DFT results

At the r²SCAN level, Co9Fe2Y [P4/mbm] shows a site moments (Y) of -0.27 μB and a site moments (Fe) of 3.13 μB.
According to r²SCAN, CoTi2S4 [Fd-3m] has a site moments (Co) of 2.10 μB, a site moments (Ti) of -0.61 μB and a site moments (S) of 0.06 μB.
At the r2SCAN+U level, MnCo3Cu2O8 [P213] shows a site moments (Mn) of 2.78 μB.
According to r²SCAN, AgPd6Rh [C2/m] has a site moments (Rh) of 1.38 μB.
According to r2SCAN+U, FeV3P6O24 [R3] has a site moments (Fe) of 4.09 μB.
According to r²SCAN, Al2IrCo2FeTi2 [P-4m2] has a site moments (Ti) of -0.14 μB, a site moments (Fe) of 1.02 μB and a site moments (Ir) of -0.09 μB.
According to r²SCAN, PdRh6Cr2 [C2/m] has a site moments (Cr) of 2.89 μB and a site moments (Pd) of -0.21 μB.
At the r²SCAN level, V2Eu2CaO8 [R-3m] shows a site moments (Eu) of 6.55 μB and a site moments (V) of 0.14 μB.